- Ca2GaTcO6 [P2_1/c, #14]: DFT-r2SCAN field gradient Vzz (Ca) -2.10 ×10²¹ V/m², field gradient's asymmetry (Ca) 0.51, quadrupole coupling size (Ca) 2.07 MHz, highest NQR line (Ca) 0.432 MHz, field gradient Vzz (Ga) 1.63 ×10²¹ V/m², field gradient's asymmetry (Ga) 0.98
- zinc-blende InP [F-43m], Be on In's site next to P on In's site: DFT-HSE06 net spin moment (charge +1) 0 μB, net spin moment (charge 0) 1 μB, net spin moment (charge -1) 0 μB